Computed values

| formula | space group | functional | vibrational Helmholtz free energy at 50 K [meV atom⁻¹] | vibrational Helmholtz free energy at 100 K [meV atom⁻¹] | vibrational Helmholtz free energy at 200 K [meV atom⁻¹] | vibrational Helmholtz free energy at 298 K [meV atom⁻¹] | vibrational Helmholtz free energy at 600 K [meV atom⁻¹] | vibrational Helmholtz free energy at 1000 K [meV atom⁻¹] |
|---|---|---|---|---|---|---|---|---|
| BaZnSi3O8 | P-1, #2 | r²SCAN | 87 | 85 | 75 | 59 | -22 | -181 |
| Mg2ZnSe2S | Cmc2_1, #36 | r²SCAN | 36 | 32 | 15 | -13 | -140 | -367 |